{"compound": "cubic Rh7Pt", "space_group": "#225", "method": "r²SCAN", "density of states at the Fermi level with spin-orbit coupling [per eV per atom]": 1.28, "cohesive energy with SOC [eV atom⁻¹]": 5.25}
{"compound": "monoclinic CaBiO3", "space_group": "#14", "method": "r²SCAN", "remark": "has imaginary modes", "maximum imaginary frequency in the phonon spectrum (given as negative) [cm^-1]": -67, "maximum phonon frequency [cm^-1]": 597, "maximum ω_LO(Γ) [cm^-1]": 582}
{"compound": "orthorhombic Ca2PdAuAl4", "space_group": "#38", "system": "(100) facet, half a layer of CaAu termination above Al", "method": "r²SCAN", "vertical relaxation of surface calcium (negative towards the centre of the slab) [Å]": -0.06, "vertical relaxation of surface gold (negative towards the centre of the slab) [Å]": -0.53}
{"compound": "monoclinic Nb2Te2Se", "space_group": "#12", "method": "r²SCAN", "electrical resistivity due to phonon scattering at 300 K in the direction of highest conductivity, calculated with r²SCAN [uOhm cm]": 121.81}
{"compound": "Mg3ZnO4", "space_group": "Pm-3m", "system": "electrons", "method": "HSE06 + spin-orbit coupling", "maximum PF/τ at 300 K [×10¹⁰ W/(m K² s)]": 2.3, "maximum PF/τ at 600 K [×10¹⁰ W/(m K² s)]": 6.4, "maximum PF/τ at 900 K [×10¹⁰ W/(m K² s)]": 12}
{"compound": "Ba2Nb3WO12", "space_group": "R-3m", "method": "r2SCAN+U", "avg. Bader charge (Ba) [e]": 1.67, "avg. Bader charge (Nb) [e]": 2.91, "avg. Bader charge (W) [e]": 2.95, "avg. Bader charge (O) [e]": -1.25}
{"compound": "Fe4Co8GaGe3", "space_group": "R-3m", "method": "r²SCAN", "site-projected magnetic moment of Ga [μ_B]": -0.05}
{"compound": "Cs2InP", "space_group": "Amm2", "method": "SCAN+rVV10", "m_e* [m₀]": 0.82}